Computed values

intermetallic Sc₂HfZr₄Ti (No. 123), neutral helium at an interstitial site (Heᵢ), 32-atom host supercell, chemical potentials taken from the elemental phases; r²SCAN; defect formation energy: 1.93 eV
Bi₂O₂Se (bismuth oxyselenide) (No. 139), neutral bismuth vacancy (V_Bi), Bi-rich; r²SCAN; defect formation energy: 3.56 eV
PtAgBi6 (R-3), neutral Bi-on-Ag antisite, 32-atom cell, from the pure elements; PET-OMAD-S (machine-learned potential); defect formation energy: 0.16 eV
D019 Mg₃Y, neutral hydrogen at an interstitial site (Hᵢ), Y-rich limit, 24-atom supercell; PET-OMAD-S (machine-learned potential); defect formation energy: -0.54 eV